Computed values

Calculations on Cu2Se (P4212) with DFT-r2SCAN yield a CIE 1976 lightness of 62, a colour parameter a* of 1, a b* of -3 and a C* value in CIELAB color space of 3.
Calculations on Cr19S30 (chromium sulfide) (P-1) with DFT-r2SCAN yield a theoretical energy gap Eg in the insulating spin channel of 1.42 eV.
With DFT-r2SCAN, we obtain for YBiO2S (P3m1) a high-frequency dielectric constant ε∞ of 6.56, an ionic dielectric constant ε_ion of 21.6, a real part of the refractive index of 2.56, a n_max − n_min of 0.015, a below-gap reflectance of 0.192 and an electronic polarisability of 13.5 Å³ per formula unit.
Calculations on p-type conduction in In2Li2SiS6 (Cc) with HSE06+SOC yield a highest power factor normalised by the relaxation time at 300 K of 9.1 ×10¹⁰ W/(m K² s).
With r2SCAN with HSE06 band edges, we obtain for Dy on In's site in InAl7N8 (Cm) (in equilibrium with the phases into which the crystal would decompose) a ΔHf (EF = E_VBM + Eg/2) of 1.60 eV.
Calculations on AgNiSe2 (silver nickel selenide) (R-3m) with DFT-r2SCAN yield a plasma energy of 4.34 eV, a root-mean-square Fermi velocity of 6.69 ×10⁵ m/s, a product of electrical resistivity ρ and carrier mean free path λ of 19.2 ×10⁻¹⁶ Ω m², a lowest plasma frequency ωp of 4.01 eV, a highest plasma frequency ωp in any direction of 4.49 eV and a figure of merit ρλ along the optimal transport axis of 17.8 ×10⁻¹⁶ Ω m².
Calculations on La2AuZnGe2 (lanthanum gold zinc germanide) (Pmm2) with DFT-r2SCAN yield a G-modulus of 49.6 GPa, an elastic modulus of 124 GPa, a Poisson coefficient of 0.25, a mass density of 7.99 g/cm^3, a bulk modulus under hydrostatic loading of 80.1 GPa and an AU of 0.12.
Calculations on NiMnV2O7 (nickel manganese vanadium oxide) (C2) with DFT-HSE06 yield a theoretical band-gap energy of 2.44 eV.
With DFT-r2SCAN, we obtain for PtAsP (P2_13) an electron effective mass for density of states calculations of 0.65 mₑ, an effective density of states for electrons at T = 300 K of 1.3e+19 cm^-3, an energy separation between the two lowest conduction bands of 0.00 eV, a hole effective mass of 0.23 mₑ, a hole density-of-states effective mass of 1.3 mₑ and a valence-band effective DOS at 300 K of 3.8e+19 cm^-3.
With r2SCAN+rVV10, we obtain for C7H10N2O2 (P-1) an energy offset between the first and second valence bands of 0.03 eV.
With r2SCAN+rVV10, we obtain for In2GaNpCl6 (indium gallium neptunium chloride) (R3) a valence-band effective DOS at 300 K of 7.7e+20 cm^-3, a spacing between the uppermost valence band and the next one of like spin of 0.09 eV and a splitting between the highest spin-up and highest spin-down valence states of 1.11 eV.
With HSE06+SOC, we obtain for n-type carriers in ordered Cu2Cd0.5Zn0.5SnS4 (P-42m) a thermopower at 900 K for a doping level of 1e+18 cm⁻³ of -419 μV/K, a thermopower at 900 K for a doping level of 1e+19 cm⁻³ of -231 μV/K and a thermopower at 900 K for a doping level of 1e+20 cm⁻³ of -101 μV/K.
Calculations on ordered Hf0.5Ti0.5Cr2 (F-43m) with DFT-r2SCAN yield a hafnium electric field gradient (Vzz) of 0.00 ×10²¹ V/m², a titanium electric field gradient (Vzz) of 0.00 ×10²¹ V/m², a chromium electric field gradient (Vzz) of -0.73 ×10²¹ V/m², a η of the EFG at Cr of 0.00, a magnitude of the Cr quadrupole coupling constant of 2.66 MHz and a Cr NQR frequency ν_NQR (highest line) of 1.33 MHz.
With rMS-RPBEl, we obtain for 1T-hafnium ditelluride (P-3m1) (pressure: 1 GPa) a theoretical band-gap energy of 0.00 eV.
With r2SCAN+U, we obtain for ZnMn2GaO6 (zinc manganese gallium oxide) (P1) (T = 600 K) an a-axis lattice thermal conductivity of 4.5 W m-1 K-1, a lattice thermal conductivity along the b axis of 4.6 W m-1 K-1 and a κ_lat (c axis) of 4.2 W m-1 K-1.
Calculations on SrYIn intermetallic (I4/mmm) with DFT-r2SCAN yield an imaginary part of the dielectric constant due to interband transitions at 0.5 eV of 28, an imaginary part of the dielectric constant due to interband transitions at 0.75 eV of 20, an imaginary part of the dielectric constant due to interband transitions at 1 eV of 22, an imaginary part of the dielectric constant due to interband transitions at 1.25 eV of 23, an imaginary part of the dielectric constant due to interband transitions at 1.5 eV of 25 and an imaginary part of the dielectric constant due to interband transitions at 2 eV of 21.